Calculated properties

| compound | space group | system | method | remark | result |
|---|---|---|---|---|---|
| InAlN2 | Pna21 | free holes | r2SCAN with spin–orbit coupling | - | Seebeck coefficient at 900 K (doping 1e+18 per cm³) 826 μV/K; Seebeck coefficient at 900 K (doping 1e+19 per cm³) 628 μV/K; Seebeck coefficient at 900 K (doping 1e+20 per cm³) 430 μV/K; Seebeck coefficient at 900 K (doping 1e+21 per cm³) 238 μV/K |
| amorphous Zr61Al39 oxide | - | - | r2SCAN+rVV10 | a learned potential made the glass | electronic dielectric constant 4.12; static dielectric constant 18.8 |
| alpha-Si3N4 | P31c | beryllium on the silicon site (Be_Si), site 6c at 0.09 0.83 0.29 | r2SCAN with HSE06 band edges | further charges may be stable | transition level above valence band (0/-1) 0.98 eV; transition level below conduction band (0/-1) 5.15 eV; transition level above valence band (-1/-2) 1.85 eV; transition level below conduction band (-1/-2) 4.28 eV |
| InGa3Se4Te2 | Cm | neutral fluorine interstitial (F_i), 30-atom cell, from the pure elements | r2SCAN meta-GGA | - | formation energy -2.07 eV |